Calculated properties

ScHf2Rh3 (P4/mmm) was studied in r2SCAN meta-GGA, where its computed E_g (with SOC) equals 0.00 eV.

Within HSE06 hybrid DFT, Sr3In2Bi4 (Pnnm) is found to have a computed E_g (with SOC) of 0.00 eV.

K2SrZnBi2 (Pmc21) was studied in r2SCAN+rVV10, where its computed E_g (with SOC) equals 0.00 eV.

A randomly substituted solid solution of In0.111Al0.889Sb (F-43m) was studied in HSE06 hybrid DFT, where its computed E_g (with SOC) equals 1.53 eV, its computed direct band gap equals 2.08 eV and its computed band gap bowing parameter equals 0.21 eV.

Y9InSi3S21 (R3) was studied in HSE06 hybrid DFT, where its computed E_g (with SOC) equals 2.99 eV.

Cu6ZnFe2Sn3S12 (I-4) was studied in r2SCAN meta-GGA, where its computed E_g (with SOC) equals 0.40 eV.

Within r2SCAN meta-GGA, HfRh2Au (P4/mmm) is found to have a computed E_g (with SOC) of 0.00 eV.